DFT results

formula	space group	method	result
CaCu2O4	I41/a	r2SCAN+U+rVV10	total spin moment per formula unit 0.00 μB
Lu2Ir5InB2	P4/mbm	r²SCAN	net magnetic moment per f.u. 0.00 μB
Mg7CdZn4O12	P3m1	r2SCANh	total magnetic moment per formula unit 0.00 μB
Ac2Sn2O7	Fd-3m	r²SCAN	magnetic moment per formula unit 0.00 μB
V4Cr2Ge3C3	No. 15	r²SCAN	magnetic moment 0.00 μB per formula unit
CuGa3P2Se2	No. 35	HSE	magnetic moment 0.00 μB per formula unit
ytterbium dodecaboride (YbB12)	No. 225	r2SCAN+rVV10	total magnetic moment 0.00 μB/formula unit
ZrTa3B6 (zirconium tantalum boride)	No. 38	r²SCAN	net magnetic moment 0.00 μB/formula unit